With r2SCAN + spin-orbit coupling, we obtain for hole-type charge carriers in Tl2SnF6 in P-3m1 a S at carrier concentration 1e+18 cm⁻³ and T = 600 K of 863 μV/K, a S at carrier concentration 1e+19 cm⁻³ and T = 600 K of 665 μV/K, a S at carrier concentration 1e+20 cm⁻³ and T = 600 K of 466 μV/K and a S at carrier concentration 1e+21 cm⁻³ and T = 600 K of 266 μV/K. With PBEsol, we obtain for ordered In0.4Al0.6N in R3m (remark: without LO-TO splitting) a maximum zone-center phonon frequency (no LO-TO splitting) of 820 cm-1. With r2SCAN, we obtain for FeSi2 in I4/mmm an electronic density of states near the Fermi level (within about 0.2 eV) of 0.344 states/eV per atom, a mean carrier speed at the Fermi energy of 5.869 10⁵ m/s, a spin polarization near the Fermi level of 54.31 %, a maximum atom-resolved spin moment of 1.927 μ_B and a total energy with respect to the Cmce structure of 297.3 meV/atom. With r2SCAN+U, we obtain for Tb2Co(SO4)2(TeO3)2 in P-1 a 24 component of the elastic stiffness tensor in Voigt notation of 0.8 GPa, a 25 component of the elastic stiffness tensor in Voigt notation of -10.7 GPa, a 26 component of the elastic stiffness tensor in Voigt notation of -1.7 GPa, a 34 component of the elastic stiffness tensor in Voigt notation of 9.7 GPa, a 35 component of the elastic stiffness tensor in Voigt notation of -4.1 GPa and a 36 component of the elastic stiffness tensor in Voigt notation of 11.9 GPa. Calculations on Ba2Ni2Sb2N in C2/m with r2SCAN yield a 11 component of the elastic stiffness tensor in Voigt notation of 61.7 GPa, a 12 component of the elastic stiffness tensor in Voigt notation of 39.7 GPa, a 13 component of the elastic stiffness tensor in Voigt notation of 30.5 GPa, a 22 component of the elastic stiffness tensor in Voigt notation of 106 GPa, a 23 component of the elastic stiffness tensor in Voigt notation of 39.5 GPa and a 33 component of the elastic stiffness tensor in Voigt notation of 101 GPa. With r2SCAN+D3(BJ), we obtain for C12H4I4O2S4 in P-1 (at 4.5 GPa) a maximum first-shell S–neighbour separation r_max of 1.715 Å and a volume change of -16.28 %. With r2SCAN+rVV10, we obtain for the 57Fe Mössbauer resonance in C8H12Ag2FeN4O2S2 in P21/c an isomer shift at Fe nuclei relative to bcc Fe of 0.42 mm/s, a quadrupole splitting (QS) at the Fe site of 1.07 mm/s, an electric field gradient (EFG) V_zz at iron nuclei of 6.41 ×10²¹ V/m² and an EFG asymmetry parameter η at the Fe site of 0.18. Calculations on H at an interstitial site in Rb2GeS3 in C2/m with DD-RSH-CAM yield a (+1/-1) level relative to the valence band maximum of 2.88 eV and a (+1/-1) level's depth below the conduction band minimum of 1.91 eV.